DFT results

crystal	symmetry	theory	result
LaSi3As5	Cmcm	r²SCAN+rVV10	unit cell volume 839.5 Å³; number of atoms in the cell 36; volume per atom 23.32 Å³
MgAu6In	P-6m2	OFR2	unit cell volume (Z = 1) 139.8 Å³
Ba6ZrS8	Fm-3m	PBEsol	unit cell volume (60 atoms) 1908 Å³; volume per atom 31.80 Å³
Sn3Hg2PbS6	P-31m	PET-MAD-S 1.6 (machine-learned potential)	cell volume 293.8 Å³; number of atoms in the cell 12; volume per atom 24.49 Å³
KSbSe2	P-1	r²SCAN+rVV10	unit cell volume 484.3 Å³; number of formula units Z 4
GaGeO3	P21/c	r2SCAN	volume of the conventional unit cell 472.4 Å³; number of formula units Z 8
Sr2CdI6	P-31m	r²SCAN+D3(BJ)	volume of the unit cell 386.2 Å³; number of formula units Z 1; volume per atom 42.91 Å³
Y4PSe2S	P2/m	PBEsol	volume of the unit cell 177.2 Å³; number of formula units Z 1; volume per atom 22.15 Å³